Calculated properties

N₇NiTi₆ in #11; r2SCAN meta-GGA; bulk modulus 260 GPa
RhRuZr₆ in #139; r2SCAN meta-GGA; bulk modulus 122 GPa
LaPt₂Sn₂ in #11; r2SCAN meta-GGA; bulk modulus 116 GPa
GeSi₄Sn₃ in #35; PET-MAD-S 1.6 (machine-learned potential); bulk modulus 62 GPa
CScY in #12; r2SCAN+rVV10; bulk modulus 73 GPa
Mg₃PdY₄ in #123; r2SCAN meta-GGA; bulk modulus 51 GPa
AlCa₃Na₃P₄ in #186; r2SCAN meta-GGA; bulk modulus 45 GPa
C₈H₂₄FeN₂Se₁₀Sn₄ in #82; r2SCAN+rVV10; bulk modulus 15 GPa
InSb₉Sr₁₁ in #45; r2SCAN+rVV10; bulk modulus 35 GPa
Ba2Pt3O8 in C2/m; r2SCAN meta-GGA; bulk modulus 116 GPa
AgTb₂Zn in #123; r2SCAN+rVV10; bulk modulus 71 GPa
Al₅GaLa₂ in #38; r2SCAN meta-GGA; bulk modulus 66 GPa
K2(H6TeO6)(NO3)2·2H2O in P21/c; r2SCAN meta-GGA; bulk modulus 24 GPa
O₇Pb₂Sb₂ in #12; DFT (PBEsol); bulk modulus 82 GPa
Ac₂O₃ in #164; r2SCAN meta-GGA; bulk modulus 108 GPa
LiNaS in #129; PET-OMAD-S (machine-learned potential); bulk modulus 36 GPa